| Compound | Symmetry | System | Method | Remark | Result |
|---|---|---|---|---|---|
| Mg2CrTaO6 | P21/m | - | r²SCAN+U | - | shortest Ta–O distance 1.96 angstrom; shortest Cr–O distance 1.99 angstrom; shortest Mg–O distance 2.00 angstrom |
| Y$_3$O$_4$Br | Cmcm, orthorhombic | C substituting for O, site 8f at 0 0.27 0.09 | HSE06 hybrid DFT | further charges may be stable | charge-state transition level (+4/+3) referenced to the VBM 1.16 eV; charge-state transition level (+4/+3) under the CBM 4.61 eV; charge-state transition level (+3/+2) referenced to the VBM 1.95 eV; charge-state transition level (+3/+2) under the CBM 3.82 eV; charge-state transition level (+2/+1) referenced to the VBM 2.54 eV; charge-state transition level (+2/+1) under the CBM 3.23 eV |
| Pt$_2$Fe | Cmcm, orthorhombic | - | r2SCAN meta-GGA | - | real permittivity ε′ at 633 nm -8.0; dielectric loss factor ε″ at 633 nm wavelength 32 |
| Pt$_4$CrY$_2$Ge$_3$ | P$\bar{4}$m2, tetragonal | - | r2SCAN meta-GGA | - | shortest Pt–Ge distance 2.39 angstrom; shortest Cr–Pt distance 2.54 angstrom; shortest Y–Ge distance 3.18 angstrom |
| LaSbOSe$_2$ | P4/nmm, tetragonal | - | r²SCAN+rVV10 | - | solar energy absorption of an opaque layer 51 %; spectral extent of optical hyperbolicity 0.16 eV; average imaginary part of the interband relative permittivity (800–2500 nm) 29 |
| LaAs$_{0.25}$V$_{0.75}$O$_4$ | P2$_1$/c, monoclinic | randomly mixed alloy | HSE06 hybrid DFT | - | theoretical E$_{gap}$ with SO coupling 5.23 eV; theoretical minimum direct band gap 5.38 eV; theoretical band gap bowing parameter 2.58 eV |
| AlNbZr | P6$_3$/mmc, hexagonal | - | WC | - | V/N 18 Å³/atom |
| Ga$_2$Mg$_2$BaLi$_2$ | R$\bar{3}$m, rhombohedral | - | PET-OMAD-S (machine-learned potential) | - | formation energy from the elements -0.2 eV atom⁻¹ |
| HgAu$_2$Rb$_8$O | P$\bar{1}$, triclinic | - | r2SCAN meta-GGA | - | electric field gradient V$_{zz}$ at O 1.34 ×10²¹ V/m²; η of the EFG at O 0.94; magnitude of the O quadrupole coupling constant 0.828 MHz; highest pure quadrupole resonance frequency of oxygen 0.221 MHz |
| Ga$_2$Ni$_3$Tb | P6/mmm, hexagonal | - | r2SCAN meta-GGA | - | ρ × λ (worst axis) 40.8 ×10⁻¹⁶ Ω m² |
| ReCs$_2$F$_6$ | P$\bar{3}$m1, trigonal | - | HSE06 hybrid DFT | - | theoretical E$_g$ 4.2 eV |
| PtVGe | P2$_1$/m, monoclinic | +3% biaxial strain in the (100) plane | r2SCAN meta-GGA | - | lowest ω$_{opt}$(Γ) (< 0 if imaginary) 81.78 cm^-1 |
| Al$_4$SrO$_7$ | Pmn2$_1$, orthorhombic | - | r2SCAN meta-GGA | - | electron effective mass along b 0.43 m_0; electron effective mass along the a axis 0.44 m_0; effective electron mass in the c direction 0.44 m_0 |
| BaIr3Zn2 | P6/mmm | - | r2SCAN meta-GGA | - | ρ × λ (worst axis) 15.0 ×10⁻¹⁶ Ω m²; current spin polarisation P 21 % |
| RhAs$_2$ | Pnnm, orthorhombic | - | r2SCAN meta-GGA | - | imaginary part of the interband dielectric function at 0.5 eV 2.2; imaginary part of the interband dielectric function at 0.75 eV 3.2; imaginary part of the interband dielectric function at 1 eV 4.9; imaginary part of the interband dielectric function at 1.25 eV 10; imaginary part of the interband dielectric function at 1.5 eV 11; imaginary part of the interband dielectric function at 2 eV 14 |
| Si$_2$N$_2$O | Cmc2$_1$, orthorhombic | C–vacancy complex (C$_\text{N}$–V$_\text{N}$) | HSE06 hybrid DFT | C_N–v_N can rearrange into a lower defect; v_N can rearrange into a lower defect | pair binding energy (> 0 is attractive) for Fermi level at the conduction band minimum -0.85 eV |